Computed values

Compound; Symmetry; Method; Result
Li2Pb3USe6; C2/m, monoclinic; r²SCAN+rVV10 shifted to the HSE06 gap; direct absorption onset at α = 10 μm⁻¹ 3.15 eV
Cs2LiIr(CN)6; Fm-3m, cubic; r²SCAN shifted to the HSE06 gap; "direct absorption onset at α = 10 μm⁻¹ 7.11 eV; 589 nm absorption coefficient due to k-conserving transitions 0.00 per μm; ideal solar conversion efficiency of a 0.5 micron thick PV cell without phonon-assisted absorption 0.0 %"